First-principles data

Task: estimate the r2SCAN+rVV10 result for (SiO2)0.624(Al2O3)0.14(B2O3)0.134(ZnO)0.102 glass (remark: a learned potential made the glass).
Answer: electronic dielectric constant 2.35 and static dielectric constant 5.11

Task: estimate the r2SCAN+rVV10 result for (Y2O3)0.312(Ta2O5)0.288(TiO2)0.4 glass (remark: a learned potential made the glass).
Answer: electronic dielectric constant 4.38 and static dielectric constant 22.0

Q: What does r2SCAN+rVV10 give for (Al2O3)0.267(SnO2)0.473(In2O3)0.153(Ga2O3)0.107 glass (remark: a learned potential made the glass)?
A: The electronic dielectric constant is 3.66 and the static dielectric constant is 11.3.

Q: What does r2SCAN+rVV10 give for amorphous Zn77Ge13W10 oxide (remark: a learned potential made the glass)?
A: The electronic dielectric constant is 3.91 and the static dielectric constant is 13.8.

Q: What does r2SCAN+rVV10 give for Al0.65Si0.35O0.67N0.67 glass (remark: a learned potential made the glass)?
A: The electronic dielectric constant is 3.42 and the static dielectric constant is 8.86.

Task: estimate the r2SCAN+rVV10 result for Hf0.62Si0.38O1.687N0.209 glass (remark: a learned potential made the glass).
Answer: electronic dielectric constant 3.74 and static dielectric constant 13.2

Q: What does r2SCAN+rVV10 give for amorphous Ta95Al5 oxide (remark: a learned potential made the glass)?
A: The electronic dielectric constant is 4.23 and the static dielectric constant is 19.7.

Q: What does r2SCAN+rVV10 give for amorphous Si80Al20 oxide (remark: a learned potential made the glass)?
A: The electronic dielectric constant is 2.23 and the static dielectric constant is 4.37.

Q: What does r2SCAN+rVV10 give for Hf0.59Zr0.41O1.021N0.653 glass (remark: a learned potential made the glass)?
A: The electronic dielectric constant is 5.80 and the static dielectric constant is 25.4.

Q: What does r2SCAN+rVV10 give for amorphous Si80P20 oxide (remark: a learned potential made the glass)?
A: The electronic dielectric constant is 2.20 and the static dielectric constant is 4.04.

Task: estimate the r2SCAN+rVV10 result for amorphous As42S58 (remark: a learned potential made the glass).
Answer: electronic dielectric constant 6.35 and static dielectric constant 9.20

Task: estimate the r2SCAN+rVV10 result for Ge29Te7S64 glass (remark: a learned potential made the glass).
Answer: electronic dielectric constant 4.69 and static dielectric constant 6.71

Q: What does r2SCAN+rVV10 give for amorphous Si95Al5 oxynitride with 50% N (remark: a learned potential made the glass)?
A: The electronic dielectric constant is 3.19 and the static dielectric constant is 6.77.

Task: estimate the r2SCAN+rVV10 result for (SnO2)0.395(Ga2O3)0.163(ZnO)0.302(SiO2)0.14 glass (remark: a learned potential made the glass).
Answer: electronic dielectric constant 3.70 and static dielectric constant 13.4

Q: What does r2SCAN+rVV10 give for Ge23As7Se39S31 glass (remark: a learned potential made the glass)?
A: The electronic dielectric constant is 5.55 and the static dielectric constant is 7.44.

Task: estimate the r2SCAN+rVV10 result for amorphous Si68Al26B6 oxynitride with 45% N (remark: a learned potential made the glass).
Answer: electronic dielectric constant 3.11 and static dielectric constant 7.00